Simulation summary

Cu3Ni2 [No. 71] | HSE06 (remark: doubtful) | conventional cell volume 118.1 Å³ | number of formula units Z 2
PtHfS2 [No. 166] | PET-OMat-S (machine-learned potential) | unit-cell volume (hexagonal axes, 12 atoms) 244.0 Å³
defect chalcopyrite cadmium gallium selenide | r2SCAN | cell volume V 365.4 Å³ | number of formula units Z 2 | volume per atom 26.10 Å³
Mo3TiCN3 [No. 156] | MACE-MPA-0 (machine-learned potential) | cell volume V 81.00 Å³ | number of formula units Z 1
C6H12O4S [No. 4] | r2SCAN+rVV10 | unit cell volume (Z = 2) 358.3 Å³
tellurium [No. 152] | PET-OMat-S (machine-learned potential) | volume of the conventional unit cell 105.6 Å³ | number of atoms in the cell 3
AuNiSb2 [P-3m1] | AM05 | conventional cell volume 79.31 Å³ | number of formula units Z 1
Mg4SiGeO8 [No. 156] | PBEsol0 | volume of the unit cell 146.9 Å³ | number of formula units Z 1 | volume per atom 10.49 Å³
Sn2ZrS3Se3 [No. 8] | rev-vdW-DF2 | conventional cell volume (Z = 2) 446.5 Å³
Mg2B [No. 225] | r2SCAN | unit cell volume 193.6 Å³ | number of formula units Z 4
Al45V7 [No. 12] | r2SCAN | unit cell volume 1647 Å³ | number of atoms in the cell 104
CdMg4SSe4 [Imm2] | PBEsol | cell volume V 516.0 Å³ | number of atoms in the cell 20